Crystal	Space group	Theory	Result
tetragonal WPd4	I4/m, tetragonal	HSE06	D(E) averaged from about 0.2 eV below to about 0.2 eV above E_F 0.535 states/eV per atom
trigonal Tl2PdPt3S6	P-3m1, trigonal	r²SCAN shifted to the HSE06 gap	calculated E_onset − E_g 0.02 eV; direct absorption onset at α = 10 μm⁻¹ 1.09 eV; coefficient of direct absorption for 589 nm light 29 per μm; ideal solar cell efficiency for a 0.5 μm thick absorber with direct absorption only 25.5 %